Simulation summary

* AgScBaSe3 in Cmcm: DFT (PBEsol) cell volume V (Z = 4) 585.7 Å³
* AlB in R-3m: r2SCAN meta-GGA cell volume V (hexagonal axes, 12 atoms) 126.2 Å³
* Mg2SrP2 in P-3m1: PET-OMat-S+D3(BJ) (machine-learned potential) cell volume V 112.4 Å³, number of atoms in the cell 5
* ZnHg2Te3 in I4/mmm: r2SCAN meta-GGA cell volume V (Z = 2) 321.7 Å³, volume per atom 26.81 Å³
* cubic terbium(III) hydride: r2SCAN meta-GGA cell volume V (Z = 4) 138.6 Å³, volume per atom 8.660 Å³
* WSSe in P-3m1: PBE+D3(BJ) cell volume V (Z = 4) 223.1 Å³
* CaB2F8 in P-3m1: DFT-LDA cell volume V 115.9 Å³, number of atoms in the cell 11, volume per atom 10.54 Å³
* NaCl-type calcium monotelluride: r2SCAN meta-GGA cell volume V (Z = 4) 259.9 Å³, volume per atom 32.49 Å³
* K2NbO4H in P1: r2SCAN meta-GGA cell volume V (8 atoms) 111.1 Å³, volume per atom 13.89 Å³
* TaYGe in P4/nmm: MACE-MPA-0 (machine-learned potential) cell volume V (Z = 2) 129.5 Å³
* ThCe2PbGe4O16 in P1: r2SCAN meta-GGA cell volume V (24 atoms) 301.9 Å³
* Cu2CTe3 in C2/m: r2SCAN+rVV10 cell volume V 1665 Å³, number of atoms in the cell 72
* Pb4HgS5 in I4: r2SCAN+rVV10+SOC cell volume V (20 atoms) 503.6 Å³
* Ga4Zn2Ca in C2/m: r2SCAN meta-GGA cell volume V 258.6 Å³, number of atoms in the cell 14, volume per atom 18.47 Å³
* BiRbTe2 in R-3m: r2SCAN+rVV10 cell volume V (hexagonal axes) 459.0 Å³, number of atoms in the cell 12
* rock-salt scandium monosulphide: r2SCAN meta-GGA cell volume V (8 atoms) 141.3 Å³
* NaCl-type lithium hydride: DFT (PBE) cell volume V (Z = 4) 64.46 Å³, volume per atom 8.058 Å³
* diantimony trisulfide (Sb2S3) in C2/m: SevenNet-0+D3(BJ) (machine-learned potential) cell volume V 461.7 Å³, number of atoms in the cell 20
* ZrSn3O in Pm-3m: DFT (PBEsol) cell volume V 100.0 Å³, number of formula units Z 1
* SnGeO4 in Cmmm: PET-MAD-S 1.6 (machine-learned potential) cell volume V 128.2 Å³, number of formula units Z 2, volume per atom 10.68 Å³
* CrV4Si3 in I4/mcm: r2SCAN meta-GGA cell volume V (32 atoms) 402.0 Å³, volume per atom 12.56 Å³
* ordered Si0.5Sn0.375Ge0.125 in P-43m: PET-OMat-S (machine-learned potential) cell volume V 211.1 Å³, number of atoms in the cell 8
* NbP2 in C2/m: optB88-vdW cell volume V 196.9 Å³, number of atoms in the cell 12
* La2AgRuO6 in Pnnm: r2SCAN meta-GGA cell volume V (Z = 2) 304.4 Å³
* TaScBa2O6 in Pmm2: SCAN cell volume V 140.5 Å³, number of atoms in the cell 10
* NbPb2O4 in I4/mmm: r2SCAN meta-GGA cell volume V (Z = 2) 211.6 Å³
* 2H-Si0.5Ge0.5: DFT-LDA cell volume V 83.65 Å³, number of atoms in the cell 4
* beryllium monoxide (BeO) in F-43m: Tersoff (force field) cell volume V 59.32 Å³, number of formula units Z 4
* Al2Mg3Y3Li in P-62m: DFT (PBE) cell volume V 215.6 Å³, number of formula units Z 1
* Ni5CaGe3 in P4/mbm: r2SCAN meta-GGA cell volume V (Z = 4) 502.9 Å³
* TiTaNbC3 in P4mm: r2SCAN+rVV10 cell volume V 131.0 Å³, number of formula units Z 2, volume per atom 10.92 Å³
* ordered Ga0.2Al0.8N in R3m: PET-OMat-S (machine-learned potential) cell volume V (hexagonal axes) 326.2 Å³, number of atoms in the cell 30, volume per atom 10.87 Å³